Computed values

Y6Au2TeSe3 [C2/m] was studied in r2SCAN+rVV10, where its nearest neighbours (Y–Se) equals 2.84 Å, its nearest neighbours (Y–Au) equals 2.89 Å and its nearest neighbours (Y–Te) equals 3.03 Å. Within r2SCAN, the yttrium titanium silicide YTi2Si2 [I4/mmm] is found to have a nearest neighbours (Si–Si) of 2.39 Å, a nearest neighbours (Ti–Si) of 2.61 Å and a nearest neighbours (Y–Si) of 3.08 Å.